compound & symmetry & case & theory & remark & result \\
\hline
BiSb₃S₄Te₂ & Cm & +2% axial strain in the [010] direction & r2SCAN+D3(BJ) & - & frequency of the lowest Γ-point optical mode (negative values denote imaginary frequencies) -49.53 cm^-1 \\
CuRhHf & Cmcm & - & r2SCAN & - & V_zz at the Cu nucleus 5.15 ×10²¹ V/m²; (V_xx − V_yy)/V_zz at the Cu site 0.02; magnitude of the Cu quadrupole coupling constant 27.4 MHz; highest pure quadrupole resonance frequency of copper 13.7 MHz \\
FrPd2S3 & R-3m & - & r2SCAN+rVV10 & - & average QTAIM atomic volume of Fr 40.4 Å^3; average QTAIM atomic volume of Pd 17.0 Å^3; average QTAIM atomic volume of S 25.3 Å^3 \\
MgCo2Al3 & P4/mmm & - & r2SCAN & - & C_abs/V of a small sphere in water (400–700 nm) 15 μm²/μm³; C_abs/V of a small sphere in water (700–1350 nm) 5.8 μm²/μm³ \\
Hg2CdTe2S & Cmc21 & electrons & r2SCAN with spin–orbit coupling & The undoped crystal's own electrons and holes change the coefficient by 10 μV/K or more up to 10¹⁸ per cm³ at 600 K and up to 10¹⁹ at 900 K, and the second set's often at heavier doping and lower temperature too. Those values hang on the gap, and on giving electrons and holes the same relaxation time. r2SCAN usually makes a gap too narrow. HSE06 gives these bands a gap of 0.47 eV & maximum power factor divided by relaxation time at room temperature with a Seebeck coefficient magnitude of at least 100 μV/K 0.49 ×10¹⁰ W/(m K² s); maximum power factor divided by relaxation time at 600 K with a Seebeck coefficient magnitude of at least 100 μV/K 1.7 ×10¹⁰ W/(m K² s); maximum power factor divided by relaxation time at 900 K with a Seebeck coefficient magnitude of at least 100 μV/K 3.5 ×10¹⁰ W/(m K² s) \\
Cs3Pm2AcTe6 & C2/m & - & r2SCAN+rVV10 & 4f levels left out & E above hull 5 meV per atom; volumetric mass density 5.51 g/cm^3; energy of formation including the spin-orbit interaction -1.695 eV per atom \\
RuAgTeO₆ & P-31c & - & r2SCAN & - & net magnetic moment μ 0.0 μ_B/atom \\
MnAcBaN₄ & P2₁/m & - & r2SCAN & - & magnitude of the Mn quadrupole coupling constant 14.2 MHz; highest pure quadrupole resonance frequency of manganese 4.23 MHz; V_zz at the Ac nucleus -18.8 ×10²¹ V/m²; (V_xx − V_yy)/V_zz at the Ac site 0.90 \\
Cs2Co3NbS4 & C222 & - & r2SCAN & - & cell volume per atom 21 Å3/atom \\
Mo₅Nb₂Ta & I4/mmm & under biaxial strain of -0.5% in the (001) plane & PBEsol & - & frequency of the lowest Γ-point optical mode (negative values denote imaginary frequencies) 133.1 cm^-1 \\
C26H36CoN2O14 & P-1 & - & HSE06 & - & calculated minimum direct band gap 4.52 eV \\
Cu₃Ni₂La₃ & Cmcm & - & r2SCAN & - & V_zz at the Ni nucleus -4.99 ×10²¹ V/m²; (V_xx − V_yy)/V_zz at the Ni site 1; magnitude of the Ni quadrupole coupling constant 19.5 MHz; highest pure quadrupole resonance frequency of nickel 11.3 MHz \\
ZnLa₂BaO₅ & I4/mcm & - & a fit to the RPA's screening (on r2SCAN's bands) & - & screening wave vector 1.41 Å⁻¹ \\
AlScZn₃O₆ & R3m & - & r2SCAN & - & heat of formation -2.5 eV per atom \\
Ag₈Ge & I4/mmm & - & PET-MAD-S 1.6 (machine-learned potential) & - & G_H 22.75 GPa; Hill-averaged Young's modulus 62.79 GPa; elastic constant C11 123.5 GPa; elastic constant C12 57.02 GPa; elastic constant C13 79.56 GPa; elastic constant C33 106.7 GPa \\
Bi2InSe4 & R-3m & - & optB88-vdW & - & cell volume per atom 28 Å3/atom \\
NiAl (110)/PtSi (210) & - & - & r2SCAN+rVV10 & this method failed its lab check & interfacial cleavage energy 2.62 J m⁻²; work of adhesion (limited to the metal's work of cohesion) 2.62 J m⁻²; angle of contact 72 degrees \\
PtRhCr & C2/m & - & r2SCAN & metallic, and in good metals electrons carry most of the heat & B/G 1.71; longitudinal wave speed c_L 5.32 km/s; shear sound velocity 3.05 km/s; average sound velocity 3.39 km/s; Θ_D 419 K; minimum lattice contribution to the thermal conductivity 1.1 W m-1 K-1 \\
Bi4Sb2Se3 & P-3m1 & on the lattice of Bi4As2Se3 & rVV10 & - & frequency of the lowest Γ-point optical mode (negative values denote imaginary frequencies) 26.72 cm^-1 \\
LiBe₂H₁₁B₂ & I-4 & (110) facet & r2SCAN & - & surface energy 0.0 J m⁻² \\
CdHgCl₄ & C2/m & - & r2SCAN+rVV10 & - & V_zz at the Cd nucleus 1.76 ×10²¹ V/m²; (V_xx − V_yy)/V_zz at the Cd site 0.45 \\
beta-WB & - & evaluated at temperature T = 600 K & r2SCAN & - & cubic anharmonic force as a percentage of the harmonic force at classical thermal displacements 17; four-phonon scattering as a percentage of all scattering of heat-carrying phonons 8; tunnelling contribution as a percentage of thermal conductivity 1 \\
Zr₂SSeTe₂ & P3m1 & external pressure of 1.5 GPa & HSE06+D3(BJ) & - & cell volume per atom 24 Å3/atom \\
NiCu4Zn4 & I4/mmm & - & r2SCAN & - & L* 86; a* value 2; yellowness (b*) 8; CIE 1976 a,b chroma 8 \\
Y₂GeRuO₈ & C2 & - & r2SCAN & - & mean Bader effective charge Q_B of Y 2.30 e; mean Bader effective charge Q_B of Ge 2.46 e; mean Bader effective charge Q_B of Ru 2.25 e; mean Bader effective charge Q_B of O -1.16 e \\
ZrSnO3 & R-3 & Sn 3d5/2 core level & HSE06 & - & binding energy E_B (E_VBM = 0) 482.93 eV \\
Zn₃MgSe₄ & I-42m & - & HSEsol, of the electrons alone, at long wavelengths & - & optical birefringence 0.000; index of refraction 2.374 \\
ZnTi₆As₂ & P-62m & - & r2SCAN & - & density of states at the Fermi level 0.71 per eV per atom \\
TiCe₂Rb₂Se₆ & C2/m & - & r2SCAN+rVV10 & - & net magnetic moment μ 0.2 μ_B/atom \\
Pt₃Fr₅N₃ & P-62m & - & r2SCAN+rVV10 & - & interband contribution to ε_2 at 0.5 eV 0.00; interband contribution to ε_2 at 0.75 eV 0.09; interband contribution to ε_2 at 1 eV 2.4; interband contribution to ε_2 at 1.25 eV 1.5; interband contribution to ε_2 at 1.5 eV 1.8; interband contribution to ε_2 at 2 eV 1.7 \\
Fe₂K₄O₅ & P2₁/c & - & HSE06 & - & electronic dielectric constant 3.18; index of refraction 1.78; optical birefringence 0.066; sub-bandgap reflectance 0.079; electronic polarizability 18.5 Å³ per formula unit \\
BiSnIn & I4mm & (100) facet, d_slab = 9.0 Å & PBEsol & - & electron work function 4.0 eV \\